Computed values

Task: estimate the r2SCAN result for L10 platinum manganese.
Answer: scattering efficiency of the strongest Raman line 0 ×10⁻⁹ per cm per sr and total Raman scattering efficiency 0 ×10⁻⁹ per cm per sr